DFT results

Mg12Zn12In2Te13Se13 in R3 by HSEsol → unit-cell volume (hexagonal axes) 4302 Å³, number of formula units Z 3
NbRuCu₄ in F-43m by MS1 → volume of the unit cell 298.2 Å³, number of atoms in the cell 24